First-principles data

When TiNbMo6 in Amm2 is calculated with DFT (r2SCAN), the real permittivity ε′ at 633 nm is -2.6 and the imaginary part of the relative permittivity at 633 nm is 27.
We ran r²SCAN+rVV10 and r²SCAN on ScInTe3 in Cmc2_1 and found that its maximum squared thickness-shear coupling factor is 0.6 %, its thin-film piezo coefficient e31f (max.) is 0.26 C/m2 and its maximum energy harvesting figure of merit is 0.4 GPa.
When V_F in niocalite Ca7NbSi4O17F is calculated with r²SCAN with HSE06 band edges, the zero-phonon line (ZPL) for hole capture at q = 0 is 4.50 eV, the lattice reorganization energy λ (h⁺ capture, initial q = 0) is 1.25 eV, the avg. phonon energy (h⁺ capture at q = 0) is 49 meV, the lower bound on the HR factor for hole capture at charge 0 is 25.4, the classical energy barrier for hole capture by multiphonon emission at charge 0 is 2.12 eV and the free-to-bound emission peak (radiative hole capture, initial q = 0) is 3.26 eV.
When C2H6Hg2O6Se2 in C2/c (under an applied pressure of 6 GPa) is calculated with r²SCAN+D4, the theoretical direct band gap is 2.397 eV.
We ran r²SCAN with the coupling to phonons on Zr4N5 in C2/m and found that its Sommerfeld coefficient γ (r2SCAN, SOC-corrected where applicable) is 8.17 mJ/(mol K²).
We ran DFT (r2SCAN) on Rh2PdPt3 in P4/mmm and found that its real permittivity ε′ at 633 nm is -26 and its imaginary part of the relative permittivity at 633 nm is 24.
We ran DFT (r2SCAN) on a CaScCu2Ge2(11-20) slab in P-3m1 (d_slab = 8.4 Å) and found that its work function φ is 3.93 eV.
When a PtSi (011)/tetragonal GeO2 (100) stack is calculated with r²SCAN+rVV10 (remark: this method failed a lab check: work of separation), the interfacial work of separation is 1.22 J m-2.